First-principles data

Compound & Space group & Method & Cell volume (12 atoms) [Å³] & Volume per atom [Å³] \\
\hline
monoclinic Fe1 Mn1 Na1 S3 & No. 11 & DFT-r2SCAN & 245.3 & 20.44 \\